First-principles data

KFe2N2 (I4/mmm) by DFT (r2SCAN) -> max. atomic moment 2.39 Bohr magnetons, net magnetization 0.00 T, unsigned degree of spin polarisation at EF 0.0 %, energy gain of the FM state over the most stable alternative spin configuration -269 meV per magnetic atom
K2ZrV2O8 (P-3) by hybrid DFT (HSE06) -> calculated VBM–CBM gap 5.04 eV